First-principles data

## WSeTe in Pm
PBE+D3(BJ) results
unit cell volume: 265.2 Å³
number of atoms in the cell: 12

## MgCu$_2$Si$_2$ in #139
PBEsol results
unit cell volume (10 atoms): 147.6 Å³

## NaCaNi$_2$N$_2$ in #134
r2SCAN results
unit cell volume (Z = 2): 171.8 Å³
volume per atom: 14.32 Å³

## LuMg(NO$_3$)$_5$ in #1
HSE06 results
unit cell volume: 350.2 Å³
number of formula units Z: 1

## beta-Sn3N4 in P63/m
PET-OMat-S (machine-learned potential) results
unit cell volume: 239.9 Å³
number of atoms in the cell: 14

## Ge3N4 in P31c
SevenNet-l3i5 (machine-learned potential) results
unit cell volume: 357.3 Å³
number of formula units Z: 4
volume per atom: 12.76 Å³

## AuTl2 in I4/mcm
SevenNet-0 (machine-learned potential) results
unit cell volume: 321.9 Å³
number of atoms in the cell: 12

## Pb$_2$CrSe$_2$Te in #156
PBEsol results
unit cell volume (6 atoms): 153.2 Å³